Task: estimate the r²SCAN+rVV10 result for I4/mmm WSi2(001) on Fd-3m Ag2MoO4(110).
Answer: shortest interfacial contact distance 1.65 Å and interfacial dipole -0.58 eV

Q: What does HSE06 give for VAu5 (Cmmm)?
A: The theoretical band-gap energy is 0.00 eV.

Task: estimate the r2SCAN result for AgMoO$_{5}$Tl (No. 15).
Answer: n(Tl 6s) per atom summed over filled states 0.8, centre of gravity of the occupied Tl 6s states with respect to the top of the valence band -5.66 eV, n(Tl 6p) per atom summed over filled states 0.7, centre of gravity of the occupied Tl 6p states with respect to the top of the valence band -4.02 eV, n(Ag 4d) per atom summed over filled states 9.8 and centre of gravity of the occupied Ag 4d states with respect to the top of the valence band -1.55 eV

Q: What does PBE+D3 give for EuMg$_{2}$Sb$_{2}$ (No. 164)?
A: The ΔH$_{f}$ is -0.74 eV/atom.

Task: estimate the r²SCAN + spin-orbit coupling result for conduction electrons in Ga$_{2}$O$_{7}$Si$_{2}$ (No. 14).
Answer: (PF/τ)_max (600 K) 7.3 ×10¹⁰ W/(m K² s) and (PF/τ)_max (900 K) 13 ×10¹⁰ W/(m K² s)

Task: estimate the r2SCAN result for As$_{2}$LaRh$_{5}$ (No. 71).
Answer: lightness in the CIE L*a*b* color space 80, a* (CIELAB colour) -1, colour coordinate b* 2 and C* 2

Task: estimate the r2SCAN result for Ti4Cu3Au (P4mm).
Answer: C11 257 GPa, C12 63.4 GPa, C13 122 GPa, C33 210 GPa, C44 84.9 GPa and C66 37.4 GPa

Q: What does r2SCAN give for AsCo$_{3}$Fe$_{3}$LiP$_{3}$ (No. 187)?
A: The largest local moment is 2.30 μ_B, the magnetization is 0.00 T, the absolute spin polarisation at the Fermi level is 0.00 % and the lowest energy among non-FM spin configurations, referenced to FM is -77 meV per magnetic atom.

Q: What does r2SCAN give for Ba$_{2}$N$_{6}$SrTc$_{2}$ (No. 12)?
A: The average atomic basin volume of barium from Bader analysis is 26.0 Å3, the average atomic basin volume of strontium from Bader analysis is 17.3 Å3, the average atomic basin volume of technetium from Bader analysis is 15.0 Å3 and the average atomic basin volume of nitrogen from Bader analysis is 18.6 Å3.

Task: estimate the r²SCAN with HSE06 band edges result for oxygen-site chlorine in As$_{2}$O$_{6}$Pb (No. 162) (remark: further charges may be stable).
Answer: FWHM at room temperature of the luminescence from hole capture by a centre of charge -1 0.72 eV

Q: What does r2SCAN give for Ir$_{2}$Nd$_{2}$O$_{7}$ (No. 44)?
A: The modulus of elasticity in shear is 67 GPa and the tensile modulus is 180 GPa.

Task: estimate the optB88-vdW result for AgGaTe$_{2}$ (No. 122) (ε_[110] = -2.25%, uniaxial) (remark: doubtful: the pseudopotential, basis or grid may have caused an error).
Answer: lowest zone-center optical phonon frequency (negative if imaginary) 17.36 cm-1

Q: What does a photodiode's simulation (drift-diffusion, with HSE06's gap and AMSET on r²SCAN's bands) give for BaSe$_{3}$Zn$_{2}$ (No. 31) (wavelength: 355, thickness: 2000, diameter: 80, bias: 5, gap: HSE06, bands: semilocal)?
A: The bandwidth (BW) as a photodiode is 4.71 GHz, the quantum efficiency η at λ = 355 nm is 100 %, the efficiency-bandwidth product is 4.71 GHz and the saturation current density J$_{sat}$ is 330.6 A/cm².

Q: What does vdW-DF-cx give for CdZn2S3 (I-4m2) (+3% biaxial strain in the (001) plane)?
A: The volume is 22.1 Å³/atom.

Q: What does r²SCAN+rVV10 give for NdTe2 (P4/nmm)?
A: The modulus of elasticity in shear is 28.1 GPa and the tensile modulus is 73 GPa.

Q: What does HSE06 give for Rb2Te2 (P-62m)?
A: The theoretical smallest direct gap is 1.75 eV.

Task: estimate the r2SCAN result for the (010) surface of TmNiGe2 (Cmcm) (ending in Ge over Tm).
Answer: displacement of surface germanium atoms away from the middle of the slab -0.06 Å

Q: What does r2SCAN give for Ca3Al2Ge4 (C2/m)?
A: The compression modulus is 57 GPa.

Task: estimate the MS-B86bl result for InPd$_{3}$ (No. 194).
Answer: DOS within ~0.4 eV of E$_{F}$ 0.863 states/eV per atom

Q: What does SOGGA give for Sc2In2AlN5 (R-3m)?
A: The lowest zone-center optical phonon frequency (negative if imaginary) is 95.61 cm-1.

Q: What does HSE06 + spin-orbit coupling give for In$_{x}$Ga$_{1-x}$As (x = 0.25)/In$_{x}$Al$_{1-x}$As (x = 0.1875), strained to GaAs (001)?
A: The conduction band step from the first layer to the second layer is 0.403 eV, the valence band step from the second layer to the first layer is 0.495 eV, the theoretical E$_{g}$(first layer) is 0.950 eV and the theoretical E$_{g}$(second layer) is 1.848 eV.

Q: What does r2SCAN give for Au$_{6}$Ga$_{2}$Zn (No. 12)?
A: The n(Ga 4p) per atom summed over filled states is 2.3 and the DOS-weighted average of E − E$_{F}$ over occupied Ga 4p states is -4.19 eV.

Task: estimate the r2SCAN result for Au$_{3}$Ca$_{2}$Sn (No. 69).
Answer: distance between the nearest gold and tin atoms 2.70 Å and distance between the nearest calcium and gold atoms 3.24 Å

Q: What does MACE-MPA-0 (machine-learned potential) give for BaPtIn5 (P4/mmm)?
A: The ΔH$_{f}$ is -0.39 eV/atom.

Task: estimate the r2SCAN result for CoFeTiZn (No. 47).
Answer: EFG V$_{zz}$ (Co) -2.40 ×10²¹ V/m², EFG asymmetry parameter η at the Co site 0.10, Co quadrupolar coupling magnitude 24.4 MHz, highest Co NQR frequency 5.21 MHz, EFG V$_{zz}$ (Zn) 3.34 ×10²¹ V/m² and EFG asymmetry parameter η at the Zn site 0.10

Task: estimate the r2SCAN result for a neutral gallium antisite on the molybdenum site in Ga$_{5}$Hf$_{2}$Mo (No. 139) (32-atom supercell).
Answer: mean outward relaxation of the nearest neighbours around the defect 0.055 Å and largest atomic shift in the host crystal 0.126 Å

Q: What does SCAN give for Sn5Pb3Si2 (Imm2)?
A: The DOS within ~0.2 eV of E$_{F}$ is 0.123 states/eV per atom.

Task: estimate the PBEsol result for a neutral lanthanum-site vacancy (site 2 of 2) in GaLa$_{5}$Te$_{8}$ (No. 82) (28-atom supercell).
Answer: mean outward relaxation of the nearest neighbours around the defect 0.000 Å and largest atomic shift in the host crystal 1.076 Å

Q: What does r²SCAN+U give for momoiite (Mn$_{3}$O$_{12}$Si$_{3}$V$_{2}$)?
A: The theoretical band-gap energy is 1.35 eV.

Q: What does r2SCAN give for CdCu$_{2}$Nd$_{2}$ (No. 127)?
A: The C11 is 83.2 GPa, the C12 is 56.7 GPa, the C13 is 58.8 GPa, the C33 is 76.0 GPa, the C44 is 23.7 GPa and the C66 is 25.1 GPa.

Q: What does r2SCAN give for B$_{10}$CrLa$_{2}$ (No. 55)?
A: The C11 is 348 GPa, the C12 is 124 GPa, the C13 is 46.4 GPa, the C22 is 349 GPa, the C23 is 46.5 GPa and the C33 is 449 GPa.

Q: What does r2SCAN give for a neutral oxygen-site vacancy in Cu$_{3}$O$_{5}$Sr$_{2}$ (No. 65) (under O-rich conditions, 4j site with fractional coordinates 0, 0.2, 0.5)?
A: The unrelaxed defect formation energy is 3.00 eV and the change in total magnetic moment is 0.0 μ_B.